Computed values

With r²SCAN, we obtain for Cs2PoOF4 in Cmcm an occupation n_2p per F atom of 5.7 and an occupied F 2p band center relative to the valence band maximum of -2.62 eV. Calculations on LaPd$_2$Al$_2$ in P4/nmm with r²SCAN yield an occupation n_5d per La atom of 2.1, a normalized first moment of the occupied La 5d projected density of states about E$_F$ of -2.32 eV, an occupation n_4f per La atom of 0.1, a normalized first moment of the occupied La 4f projected density of states about E$_F$ of -1.94 eV, an occupation n_4d per Pd atom of 9.3 and a normalized first moment of the occupied Pd 4d projected density of states about E$_F$ of -3.64 eV. With r2SCAN+rVV10, we obtain for Ba$_5$Sb$_2$AsO in Cmc2$_1$ an occupation n_5p per Ba atom of 5.9, an occupied Ba 5p band center relative to the valence band maximum of -13.58 eV, an occupation n_5s per Sb atom of 1.8, an occupied Sb 5s band center relative to the valence band maximum of -8.17 eV, an occupation n_5p per Sb atom of 4.7 and an occupied Sb 5p band center relative to the valence band maximum of -1.37 eV. With r2SCAN+rVV10, we obtain for C$_{13}$H$_{14}$ClN$_5$ in P$\bar{1}$ an occupation n_2p per C atom of 2.7, an occupied C 2p band center relative to the valence band maximum of -5.77 eV, an occupation n_1s per H atom of 0.7, an occupied H 1s band center relative to the valence band maximum of -6.17 eV, an occupation n_2p per N atom of 3.3 and an occupied N 2p band center relative to the valence band maximum of -4.48 eV.